Cs2TeI4Br2 (I4/mmm) by r²SCAN+rVV10 -> m* of holes parallel to the (001) plane 0.76 m0, c-axis hole mass m$_h$,c 32 m0
GaAl$_2$P$_3$ (Cc) by r²SCAN -> mean force-constant self-term for Ga 166 N/m, mean force-constant self-term for Al 182 N/m, mean force-constant self-term for P 201 N/m
IrN$_2$Cl$_4$ (P$\bar{1}$) by r²SCAN+rVV10 -> maximum integrated spin magnetization within an atomic sphere 0.36 Bohr magnetons
Cr$_5$B$_3$ (I4/mcm), (101)-oriented surface, nonmagnetic calculation by r²SCAN -> γ$_{surf}$ 3.8 J/m²
Zr3AlN (Cmcm), (130) surface, ending in Al over 3 Zr by r²SCAN -> Al surface-atom displacement along the outward normal, referenced to the slab center -0.05 Å
ordered Sr$_2$Ge$_{0.5}$Si$_{0.5}$ (R$\bar{3}$m) by r²SCAN -> hull distance 7 meV/atom, cohesive energy 3.17 eV atom⁻¹, crystal density 3.36 g/cc
ZrSnF$_6$ (P2/c) by r²SCAN+rVV10 shifted to the HSE06 gap -> direct absorption onset at α = 1 μm⁻¹ 5.03 eV, calculated absorption onset relative to the band gap 0.00 eV, direct absorption onset at α = 10 μm⁻¹ 5.34 eV, direct optical absorption coefficient α at λ = 589 nm 0.00 per μm, ideal solar cell efficiency for a 0.5 μm thick absorber with direct absorption only 0.0 %
cobalt distannide (I4/mcm) by PET-OMat-S (machine-learned potential) -> lowest optical phonon frequency at Γ (imaginary shown as negative) 96.50 cm⁻¹
Fm-3m CsF(100) on Pm-3m BaSnO3(100) by r²SCAN+rVV10 -> work of separation per unit area 1.69 J/m², minimum atom–atom distance between film and substrate 2.12 Å, interfacial dipole shift -2.50 eV
NiPd$_2$Te$_2$ (Ibam) by r²SCAN -> minimum Ni–Te interatomic distance 2.52 Å, minimum Pd–Te interatomic distance 2.65 Å
Fe$_2$CoRu (Fm$\bar{3}$m), (331)-oriented surface by r²SCAN -> γ$_{surf}$ 2.8 J/m²
BaSiN2 (Cmce), (010) surface, ending in Ba over 2 N, from the bulk band edges by r²SCAN (remark: The ionisation energy lies outside the usual range, so it may be wrong) -> surface electron affinity χ -1.8 eV
BaZnCr$_2$O$_8$ (R$\bar{3}$), holes by r²SCAN with spin–orbit coupling -> Seebeck coefficient (1e+18 cm⁻³ doping, 600 K) 824 μV/K, Seebeck coefficient (1e+19 cm⁻³ doping, 600 K) 626 μV/K, Seebeck coefficient (1e+20 cm⁻³ doping, 600 K) 427 μV/K, Seebeck coefficient (1e+21 cm⁻³ doping, 600 K) 227 μV/K
Ba$_3$ZnTaNbO$_9$ (P3m1) by mTASK -> calculated direct band gap 4.532 eV
Zn$_2$GaO$_2$N (Cmc2$_1$) by r²SCAN -> n-type DOS effective mass 0.19 m0, N$_c$ at room temperature 2.1e+18 per cm³, energy separation between the two lowest conduction bands 3.81 eV, m$_h$* 1.9 m0, effective hole mass for density of states calculations 2.5 m0, effective DOS N$_v$ (T = 300 K) 9.8e+19 per cm³
ScPd (Pnma) by r²SCAN -> interband ε$_2$ at 3 eV 9.0, interband ε$_2$ at 5 eV 11